DFT results

Q: What does r2SCAN meta-GGA give for Ca2MgAu3Ge4 in No. 115?
A: The mean imaginary part of the interband dielectric function from 800 to 2500 nm is 31.

Task: estimate the r2SCAN meta-GGA result for SrPt6Ga4 in No. 187 (remark: metallic, and in good metals electrons carry most of the heat).
Answer: Pugh's ductility index (B/G) 3.15, longitudinal elastic wave velocity (vl) 4.12 km s⁻¹, transverse sound velocity 1.95 km s⁻¹, average elastic wave velocity vm 2.19 km s⁻¹, Debye temperature θD 255 K and theoretical minimum κL 0.68 W/mK

Task: estimate the r2SCAN meta-GGA result for La2YFe3Si6 in No. 12 ([100], [010] shear strain component = +1.12%).
Answer: lowest zone-center optical phonon frequency (negative if imaginary) 103.3 cm⁻¹

Q: What does r²SCAN+rVV10 with HSE06 band edges give for the InGaAs2 (112) [zincblende (110)]/Y2O3 (110) heterointerface?
A: The valence-band edge of the film above that of the substrate is 2.67 eV and the conduction-band edge of the film above that of the substrate is -2.45 eV.

Q: What does r²SCAN+rVV10 give for C12H11N5O2S in No. 2?
A: The average C Bader charge is 0.33 e, the average H Bader charge is 0.13 e, the average O Bader charge is -1.14 e, the average N Bader charge is -0.66 e and the average S Bader charge is 0.13 e.

Q: What does r²SCAN with HSE06 band edges give for antisite vanadium on the calcium sublattice in Ca2VO4Cl in No. 57 (Wyckoff 4d, x = 0.36, y = 0.53, z = 0.25)?
A: The acceptor ionization energy (−1/0) is 4.25 eV.

Q: What does r2SCAN meta-GGA give for K4PbO4 in No. 2 (at T = 300 K)?
A: The κL,a is 1.3 W/mK, the κL,b is 1.2 W/mK and the lattice thermal conductivity along the c axis is 1.1 W/mK.

Task: estimate the HSE06 hybrid DFT result for YUSi2O8 in No. 119.
Answer: largest sphere-integrated U moment magnitude 0.90 Bohr magnetons

Q: What does r2SCAN meta-GGA give for Ce3Au6Sn5 in No. 59?
A: The magnitude of the spin contribution to the cerium magnetic moment in the presence of SOC is 1.01 Bohr magnetons and the total spin magnetic moment with spin-orbit coupling is 1.14 μB per formula unit.

Q: What does r2SCAN meta-GGA give for Pd2In in Pnma?
A: The dω/dP of the highest-frequency phonon is 3.2 cm-1/GPa, the Grüneisen parameter of the highest-frequency mode is 2.40, the smallest Gruneisen parameter of phonon modes at 50 cm-1 and above is 1.4 and the incompressibility is 146 GPa.

Task: estimate the HSE06+D3(BJ) result for C10H10Br4N2Pt in C2/m.
Answer: volume per atom 12.4 Å^3/atom

Task: estimate the MACE-MPA-0 (machine-learned potential) result for scandium mononitride in No. 136 (in the GaN lattice).
Answer: single-crystal elastic constant C11 211.4 GPa, single-crystal elastic constant C12 414.1 GPa, single-crystal elastic constant C13 354.7 GPa, single-crystal elastic constant C33 415.4 GPa and single-crystal elastic constant C44 1.07 GPa

Q: What does DFT (PBEsol) give for AgCuAl2S4 in No. 121 (remark: doubtful)?
A: The static εr is 8.6.

Q: What does HSE06 hybrid DFT give for YScAg in No. 107?
A: The bulk modulus is 62 GPa.

Q: What does HSE06 hybrid DFT give for Ag4TeSe2 in No. 1?
A: The computed minimum vertical gap between the valence and conduction bands is 1.03 eV.

Task: estimate the DFT (PBEsol) result for MnIr2Al in No. 123.
Answer: crystal density 14.41 g/cc, avg. NN distance rNN 2.594 angstrom, a-axis length 4.226 angstrom, cell length c 3.009 angstrom and Ir-site bond length averaged over the 12 nearest neighbours 2.725 angstrom